First-principles data

r2SCAN meta-GGA gives orthorhombic gadolinium chromite a θ_CW of -79 K. In the lab, it shows a Curie-Weiss temperature of -20 K (magnetic susceptibility). r2SCAN+U predicts that CuZn(SeO3)2 (P21/c) has a θ_CW of 9.0 K. r2SCAN+U gives BaCo(SeO3)2 (C2/c) a θ_CW of -16 K. r2SCAN+rVV10 gives C8H16HgMnN12S8 (I-4) a θ_CW of -2.1 K. r2SCAN+U gives NiGaCrO4 (Imma) a θ_CW of -72 K. r2SCAN+U gives Li2Co3F8 (C2/m) a θ_CW of 36 K. r2SCAN meta-GGA gives Heusler Fe2TiSn a θ_CW of 551 K. r2SCAN meta-GGA gives Mg2Al3CrS8 (R-3m) a θ_CW of -25 K. r2SCAN meta-GGA gives ZrTi4In (Cmmm) (remark: With all its spins parallel, the crystal lies 7.5 meV per spin above this order in r2SCAN, which is far less than in the model. So its spins don't follow the model, and none of these values can be relied on) a θ_CW of -269 K.